r2SCAN meta-GGA run on NpCaF6 [Pmn2_1] finished: volume of the unit cell = 203.8 Å³, number of atoms in the cell = 16
r2SCAN meta-GGA run on ordered MgSn0.5Si0.5O3 [R3] finished: volume of the unit cell (hexagonal axes) = 298.4 Å³, number of atoms in the cell = 30, volume per atom = 9.946 Å³
DFT (PBEsol) run on SnPb3O [Pm-3m] finished: volume of the unit cell = 124.8 Å³, number of atoms in the cell = 5, volume per atom = 24.97 Å³
r2SCAN+rVV10 run on BaSb2Cl12 [P1] finished: volume of the unit cell = 421.8 Å³, number of atoms in the cell = 15
DFT-LDA run on NiCo2ScC [P4/mmm] finished: volume of the unit cell = 52.55 Å³, number of atoms in the cell = 5, volume per atom = 10.51 Å³
SCAN run on TiSiO4 [Cmmm] finished: volume of the unit cell (Z = 2) = 108.9 Å³
SCAN run on Ba5Bi2OTe [P4/mmm] finished: volume of the unit cell (Z = 1) = 353.1 Å³
r2SCAN meta-GGA run on InLuN2 [I4_1/amd] finished: volume of the unit cell (16 atoms) = 210.1 Å³